Simulation summary

LaCoP (I41md)
functional: r²SCAN
distance to the convex hull: 195 meV per atom
cohesive energy (E$_{coh}$): 5.03 eV per atom
DOS(E$_{F}$): 0.23 per eV per atom
γ$_{band}$: 1.62 mJ/(mol K²)
density ρ: 6.45 g/cm³

CoPt2Zn (P4mm)
functional: PBEsol+DMFT
Sommerfeld parameter γ: 61.60 mJ/(mol K²)

strontium oxide SrO$_{3}$ (Aea2, orthorhombic)
functional: r²SCAN
S$_{vib}$ at 50 K: 9.6 J/(mol K)
S$_{vib}$ at 100 K: 30.4 J/(mol K)
S$_{vib}$ at 200 K: 68.4 J/(mol K)
S$_{vib}$ at 298 K: 97.6 J/(mol K)
S$_{vib}$ at 600 K: 158.0 J/(mol K)
S$_{vib}$ at 1000 K: 206.4 J/(mol K)

amorphous Fe$_{80}$Nb$_{8}$B$_{12}$ (at.%)
functional: r²SCAN
remark: a learned potential made the glass
vibrational entropy (300 K): 3.27 k_B per atom
zero-point energy: 43.6 meV per atom

CoRh$_{3}$Ir$_{4}$ intermetallic (C2/m, monoclinic)
functional: r²SCAN
distance to the convex hull: 20 meV per atom
cohesive energy (E$_{coh}$): 6.20 eV per atom
DOS(E$_{F}$): 1.01 per eV per atom
γ$_{band}$: 18.96 mJ/(mol K²)
density ρ: 17.22 g/cm³
formation energy per atom including spin-orbit coupling: -0.018 eV per atom

La2MgCo (C2/m)
functional: r²SCAN
distance to the convex hull: 76 meV per atom
cohesive energy (E$_{coh}$): 3.60 eV per atom
DOS(E$_{F}$): 0.79 per eV per atom
γ$_{band}$: 7.40 mJ/(mol K²)
density ρ: 5.38 g/cm³

Sc$_{2}$ZrGa$_{9}$ intermetallic (P4/mmm, tetragonal)
functional: r²SCAN
distance to the convex hull: 9 meV per atom
cohesive energy (E$_{coh}$): 3.78 eV per atom
DOS(E$_{F}$): 0.37 per eV per atom
γ$_{band}$: 10.3 mJ/(mol K²)
density ρ: 6.61 g/cm³

Ca$_{2}$Pd$_{2}$Bi$_{3}$ intermetallic (C2/m, monoclinic)
functional: r2SCAN+rVV10
distance to the convex hull: 131 meV per atom
cohesive energy (E$_{coh}$): 3.58 eV per atom
DOS(E$_{F}$): 0.44 per eV per atom
γ$_{band}$: 7.21 mJ/(mol K²)
density ρ: 8.59 g/cm³
formation energy per atom including spin-orbit coupling: -0.553 eV per atom